Computed values

BiAuO(SO4) [P21/c] by r²SCAN+rVV10 -> cell volume V (32 atoms) 466.9 Å³
Pd₃EuB [Pm3̄m, no. 221] by r²SCAN -> cell volume V 81.60 Å³, number of atoms in the cell 5
AgAl [P3m1] by optB86b-vdW -> volume of the unit cell 66.72 Å³, number of atoms in the cell 4
ordered W₀.₅Mo₀.₅Te₂ [C2/m, no. 12] by rev-vdW-DF2 -> unit cell volume 609.9 Å³, number of atoms in the cell 24
tetragonal AuCsCl₃ perovskite by r²SCAN -> unit cell volume 611.4 Å³, number of formula units Z 4, volume per atom 30.57 Å³
ZnPbTe₂ [P6₃mc, no. 186] by LDA -> volume of the unit cell (8 atoms) 260.9 Å³
ZrAg₂Se₃ [P31m, no. 157] by r²SCAN -> volume of the unit cell 289.8 Å³, number of formula units Z 2
SiC (silicon carbide) [Pbca, no. 61] by r²SCAN -> conventional cell volume (48 atoms) 502.1 Å³, volume per atom 10.46 Å³
SnSSe [P2₁/m, no. 11] by PBE+D3(BJ) -> unit cell volume 144.5 Å³, number of formula units Z 2
RbZnBiF6 [P312] by r²SCAN -> unit cell volume 173.0 Å³, number of formula units Z 1
Ru₄LaP₁₂ [Im3̄, no. 204] by PBE+D3 -> volume of the unit cell (Z = 2) 516.5 Å³
SnAgSc [P6₃mc, no. 186] by r²SCAN -> unit-cell volume (6 atoms) 129.0 Å³, volume per atom 21.50 Å³